UCe2Ba3P6 (No. 12) / r2SCAN+rVV10 / net magnetic moment: 0.00 μB/atom
HgAg2GeSe2S2 (No. 5) / r2SCAN+rVV10 / net magnetic moment: 0.00 μB/atom
HfFeBr6 (No. 15) / r2SCAN+U+rVV10 / net magnetic moment: 0.00 μB/atom
WBiO4 (No. 33) / r2SCAN+U (remark: the magnetic order is undecided) / net magnetic moment: 0.00 μB/atom
PdCo2Fe5 (No. 119) / r2SCAN-L / net magnetic moment: 2.13 μB/atom
Cs2Fe2O9P2 (No. 2) / r2SCAN+U / net magnetic moment: 0.00 μB/atom
Cu2Rh (No. 164) / r2SCAN / net magnetic moment: 0.00 μB/atom
Ni2Pt2CoMo3 (No. 47) / r2SCAN / net magnetic moment: 0.32 μB/atom